First-principles data

| Compound | Space group | Method | Result |
|---|---|---|---|
| monoclinic Ce₂MoN₆W | P2₁/c, monoclinic | r2SCAN | average atomic basin volume of cerium from Bader analysis 15.9 Å³; average atomic basin volume of tungsten from Bader analysis 9.6 Å³; average atomic basin volume of molybdenum from Bader analysis 9.6 Å³; average atomic basin volume of nitrogen from Bader analysis 11.7 Å³ |
| tetragonal CoPd₁₂Sn₃ | P4/mmm, tetragonal | r2SCAN | average atomic basin volume of cobalt from Bader analysis 11.3 Å³; average atomic basin volume of palladium from Bader analysis 16.0 Å³; average atomic basin volume of tin from Bader analysis 15.4 Å³ |
| triclinic C₂H₇CmO₈S | P1̄, triclinic | r2SCAN+rVV10 | average Bader volume of Cm 16.2 Å³; average atomic basin volume of hydrogen from Bader analysis 3.2 Å³; average atomic basin volume of carbon from Bader analysis 7.5 Å³; average atomic basin volume of oxygen from Bader analysis 14.9 Å³; average atomic basin volume of sulfur from Bader analysis 3.4 Å³ |
| tetragonal Ba₂MgSi₄Zn₃ | P4̄m2, tetragonal | r2SCAN | average atomic basin volume of barium from Bader analysis 25.2 Å³; average atomic basin volume of magnesium from Bader analysis 6.7 Å³; average atomic basin volume of zinc from Bader analysis 17.1 Å³; average atomic basin volume of silicon from Bader analysis 26.3 Å³ |
| orthorhombic Cl₅CsRb₂Sr | Immm, orthorhombic | r2SCAN+rVV10 | average atomic basin volume of cesium from Bader analysis 43.0 Å³; average atomic basin volume of rubidium from Bader analysis 28.9 Å³; average atomic basin volume of strontium from Bader analysis 17.4 Å³; average atomic basin volume of chlorine from Bader analysis 38.0 Å³ |
| monoclinic Cl₂HNO₄S₂ | P2₁/c, monoclinic | r2SCAN+rVV10 | average atomic basin volume of nitrogen from Bader analysis 13.6 Å³; average atomic basin volume of hydrogen from Bader analysis 2.2 Å³; average atomic basin volume of sulfur from Bader analysis 5.4 Å³; average atomic basin volume of chlorine from Bader analysis 29.5 Å³; average atomic basin volume of oxygen from Bader analysis 18.2 Å³ |
| orthorhombic Ba₃Sn₃Zn₂ | Cmcm, orthorhombic | r2SCAN | average atomic basin volume of barium from Bader analysis 30.0 Å³; average atomic basin volume of zinc from Bader analysis 23.1 Å³; average atomic basin volume of tin from Bader analysis 38.9 Å³ |
| orthorhombic PRhV | Pnma, orthorhombic | r2SCAN | average atomic basin volume of vanadium from Bader analysis 10.1 Å³; average atomic basin volume of rhodium from Bader analysis 15.3 Å³; average atomic basin volume of phosphorus from Bader analysis 14.5 Å³ |
| orthorhombic GePS | Pnna, orthorhombic | r2SCAN+rVV10 | average atomic basin volume of germanium from Bader analysis 14.8 Å³; average atomic basin volume of phosphorus from Bader analysis 23.8 Å³; average atomic basin volume of sulfur from Bader analysis 28.8 Å³ |
| monoclinic BaO₆P₂Rb₂ | C2/m, monoclinic | r2SCAN | average atomic basin volume of rubidium from Bader analysis 26.0 Å³; average atomic basin volume of barium from Bader analysis 25.1 Å³; average atomic basin volume of phosphorus from Bader analysis 5.5 Å³; average atomic basin volume of oxygen from Bader analysis 18.3 Å³ |
| cubic Np₃P₄ | I4̄3d, cubic | r2SCAN | average atomic basin volume of neptunium from Bader analysis 19.1 Å³; average atomic basin volume of phosphorus from Bader analysis 21.5 Å³ |
| monoclinic BiHg₂K₃O₆ | C2/m, monoclinic | r2SCAN | average atomic basin volume of potassium from Bader analysis 18.5 Å³; average atomic basin volume of bismuth from Bader analysis 13.3 Å³; average atomic basin volume of mercury from Bader analysis 21.0 Å³; average atomic basin volume of oxygen from Bader analysis 14.7 Å³ |
| trigonal Cl₂FeMnY₂ | P3m1, trigonal | r2SCAN+rVV10 | average atomic basin volume of yttrium from Bader analysis 15.6 Å³; average atomic basin volume of manganese from Bader analysis 19.8 Å³; average atomic basin volume of iron from Bader analysis 20.8 Å³; average atomic basin volume of chlorine from Bader analysis 31.1 Å³ |
| monoclinic HgSb₂Se₄ | C2/m, monoclinic | r2SCAN+rVV10 | average atomic basin volume of mercury from Bader analysis 25.1 Å³; average atomic basin volume of antimony from Bader analysis 24.1 Å³; average atomic basin volume of selenium from Bader analysis 30.5 Å³ |
| CsLiSeO4 | P31c | r2SCAN | average atomic basin volume of cesium from Bader analysis 35.3 Å³; average atomic basin volume of lithium from Bader analysis 3.2 Å³; average atomic basin volume of selenium from Bader analysis 8.3 Å³; average atomic basin volume of oxygen from Bader analysis 18.4 Å³ |
| tetragonal Nb₄Ni₄P₄V | I4/m, tetragonal | r2SCAN | average atomic basin volume of niobium from Bader analysis 13.4 Å³; average atomic basin volume of vanadium from Bader analysis 11.2 Å³; average atomic basin volume of nickel from Bader analysis 10.7 Å³; average atomic basin volume of phosphorus from Bader analysis 15.2 Å³ |